First-principles data

HSE06+D3 gives TlVO<sub>3</sub> (R-3, no. 148) a calculated direct gap E<sub>g</sub>^dir of 2.83 eV and a ρ<sub>calc</sub> of 6.49 g/cm3. In the lab, TlVO3 (Pbcm) shows a density of 6.09 g/cm³ (290 K).